Simulation summary

NiGa2 (P4/mmm); r²SCAN; total magnetic moment 0.00 μB/formula unit
Cr3SnN (#166); LDA; total magnetic moment per formula unit 0.00 μB
FeRu3Co2Ni2 (#42); GGA-PBEsol (remark: another spin order may be lower); net moment per formula unit 4.41 μB
Na7Sr8Mg9 (#164); r²SCAN; total spin moment 0.00 μB per formula unit
CsRh4Ge3 (#129); r²SCAN+rVV10; magnetic moment 0.00 μB/formula unit
Li2ScTl (#166); r²SCAN; total magnetic moment 0.00 μB per formula unit
ThSn2 (#63); r²SCAN; net magnetic moment 0.00 μB/formula unit
Ir4Mn (#12); vdW-DF-C09; total magnetic moment per formula unit 0.00 μB
V2Pt3S4Se6 (#156); rev-vdW-DF2 (remark: another spin order may be lower); magnetic moment per formula unit 2.40 μB
CdCl2 (#166); r²SCAN+D4; net magnetic moment per formula unit 0.00 μB
BaP2 (P21/c); r²SCAN+rVV10; total spin moment per formula unit 0.00 μB
Sc2Ni6Ga5 (Pm-3); r²SCAN; magnetic moment 0.00 μB per formula unit